First-principles data

crystal & symmetry & method & result & experimental value \\
\hline
Ra2USe4 & No. 55 & r²SCAN+rVV10 & ΔE_hull 27 meV atom⁻¹; energy of cohesion 4.85 eV atom⁻¹; mass density 6.86 g/cm3; SOC-corrected formation energy -1.974 eV atom⁻¹ & - \\
rhombohedral CoZrF6 & R-3 & r²SCAN+U & ΔE_hull 21 meV atom⁻¹; mass density 3.64 g/cm3 & - \\
TlUSeS2 & No. 59 & r²SCAN+rVV10 & ΔE_hull 54 meV atom⁻¹; energy of cohesion 4.61 eV atom⁻¹; mass density 7.42 g/cm3; SOC-corrected formation energy -1.162 eV atom⁻¹ & - \\
MgNi2O4 & No. 88 & r²SCAN+U & ΔE_hull 33 meV atom⁻¹; mass density 4.92 g/cm3 & - \\
SrV2F12 & No. 115 & r²SCAN+rVV10 & ΔE_hull 55 meV atom⁻¹; energy of cohesion 4.71 eV atom⁻¹; mass density 3.16 g/cm3 & - \\
RbLaCu2F8 & I422 & r2SCAN & ΔE_hull 45 meV atom⁻¹; energy of cohesion 4.53 eV atom⁻¹; mass density 4.50 g/cm3 & - \\
Tl3La2YSe6 & C2/m & r²SCAN+rVV10 & ΔE_hull 5 meV atom⁻¹; energy of cohesion 4.63 eV atom⁻¹; mass density 6.57 g/cm3; SOC-corrected formation energy -1.591 eV atom⁻¹ & - \\
SiS & No. 36 & r²SCAN+rVV10 & ΔE_hull 76 meV atom⁻¹; energy of cohesion 4.44 eV atom⁻¹; mass density 2.26 g/cm3 & SiS (phase not stated): density = 1.85 g/cm³ \\
KNaY2F8 & No. 47 & r2SCAN & ΔE_hull 37 meV atom⁻¹; energy of cohesion 5.41 eV atom⁻¹; mass density 3.82 g/cm3 & - \\
NaBaAs & No. 189 & r²SCAN+rVV10 & ΔE_hull 0.0 meV atom⁻¹; energy of cohesion 3.22 eV atom⁻¹; mass density 4.37 g/cm3 & - \\
Hg4CdAs2I4 & No. 4 & r²SCAN+rVV10 & ΔE_hull 0.0 meV atom⁻¹; energy of cohesion 1.80 eV atom⁻¹; mass density 6.94 g/cm3; SOC-corrected formation energy -0.323 eV atom⁻¹ & - \\
PbAl2Cl8 & No. 15 & r²SCAN+rVV10 & ΔE_hull 20 meV atom⁻¹; energy of cohesion 3.65 eV atom⁻¹; mass density 3.01 g/cm3; SOC-corrected formation energy -1.703 eV atom⁻¹ & - \\